DFT results

At the PBEsol level, rhombohedral UTaC2 (R-3m) shows a cell volume (hexagonal axes, Z = 3) of 149.5 Å³ and a volume per atom of 12.46 Å³.
According to r2SCAN, CuAgHgSnS4 (I-4) has a volume of the conventional unit cell of 366.8 Å³ and a number of formula units Z of 2.
According to PBE, orthorhombic W2MoSi6 (C222) has a conventional cell volume (Z = 2) of 245.2 Å³ and a volume per atom of 13.62 Å³.
According to SevenNet-0 (machine-learned potential), tetragonal LaSi2NbO8 (I-4m2) has a volume of the unit cell (Z = 2) of 292.0 Å³.
At the PBEsol level, tetragonal Co3NiAg2Al6 (I4mm) shows a unit cell volume of 309.5 Å³ and a number of formula units Z of 2.
According to rev-vdW-DF2, rhombohedral ordered Si0.25Ge0.75 (R3m) has a volume of the unit cell (hexagonal axes, 24 atoms) of 552.4 Å³ and a volume per atom of 23.02 Å³.
According to SevenNet-l3i5 (machine-learned potential), monoclinic ordered Hf0.5Ti0.5ZrPtSi3 (Cm) has a volume of the conventional unit cell (24 atoms) of 403.7 Å³.
According to GFN1-xTB (tight binding), rocksalt gallium(III) arsenide (Fm-3m) has a cell volume V (8 atoms) of 157.1 Å³.